formula & symmetry & case & functional & remark & result \\
\hline
tetragonal BiCu$_2$Y$_5$ & #140 & - & r2SCAN meta-GGA & - & mean atomic volume 25.9 Å³ per atom \\
monoclinic As$_3$Mo$_2$ & #12 & +1.6% isotropic strain within the (001) plane & HSE06 hybrid DFT & - & theoretical energy gap 0.00 eV \\
R-3m PdCoO2(0001) on R-3m YOF(0001) & - & - & r2SCAN+rVV10 & this method failed a lab check: work of separation & work of separation per unit area 0.96 J m-2 \\
orthorhombic AlO$_4$Ta & #60 & electrons in the conduction band & r2SCAN with spin–orbit coupling & - & S at carrier concentration 1e+18 cm⁻³ and T = 900 K -744 uV/K; S at carrier concentration 1e+19 cm⁻³ and T = 900 K -545 uV/K; S at carrier concentration 1e+20 cm⁻³ and T = 900 K -348 uV/K; S at carrier concentration 1e+21 cm⁻³ and T = 900 K -157 uV/K \\
orthorhombic Sb$_2$Sc$_3$Se & #71 & uniaxial strain ∥ [100]: -1.2% & r2SCAN meta-GGA & without LO-TO splitting & maximum zone-center phonon frequency (no LO-TO splitting) 241 1/cm \\
triclinic C$_{24}$H$_{40}$N$_2$O$_{12}$ & #2 & - & r2SCAN+rVV10 & - & formation energy from the elements -0.42 eV per atom \\
rhombohedral Rb$_3$Sc$_3$Te$_8$U & #166 & - & r2SCAN+rVV10 & - & E_above_hull 16 meV per atom; cohesive energy 4.12 eV per atom; theoretical density 5.08 g/cm3; ΔE$_f$ with SOC -1.368 eV per atom \\
P63/mmc AlTi4N3(0001) on R-3m Sb2Te2Se(0001), fit 2 & - & - & r2SCAN+rVV10 & - & shortest nearest-neighbour distance across the interface 2.64 Å; interfacial dipole 0.539 eV \\
tetragonal FePt$_2$V & #123 & - & MS0 & doubtful: it includes the strain energy of another functional's geometry & formation energy from the elements -0.64 eV per atom \\
hexagonal AgErGe & #189 & hole-type charge carriers & HSE06 hybrid DFT & - & S at carrier concentration 1e+18 cm⁻³ and T = 900 K -12 uV/K; S at carrier concentration 1e+19 cm⁻³ and T = 900 K -11 uV/K; S at carrier concentration 1e+20 cm⁻³ and T = 900 K -3 uV/K; S at carrier concentration 1e+21 cm⁻³ and T = 900 K 56 uV/K \\
Cmcm ZrSi2(010) on P-31m InSiTe3(0001) & - & - & r2SCAN+rVV10 & - & shortest nearest-neighbour distance across the interface 2.74 Å; interfacial dipole -0.102 eV \\
monoclinic BiMnO$_3$ & #11 & - & r2SCAN+U & - & formation energy from the elements -1.70 eV per atom \\